Computed values

At the r2SCAN+U and HSE06 level, kieserite-type NiSeO4·H2O shows a highest polar LO phonon frequency of 3300 cm-1.
At the DFT (r2SCAN) level, Nd3O7Ta (C2221, #20) shows an elastic tensor component C44 of 103 GPa, an elastic tensor component C55 of 80.3 GPa and an elastic tensor component C66 of 72.7 GPa.
According to dielectric-dependent PBE0, the Si0.9Ge0.1O2/4H-SiC interface (remark: a learned potential made the glass) has a computed Eg of the dielectric of 9.244 eV.
According to DFT (r2SCAN), F6Li4Na (Cmcm, #63) has a F 2p projected DOS at the Fermi level (states/eV per F atom) of 0.84.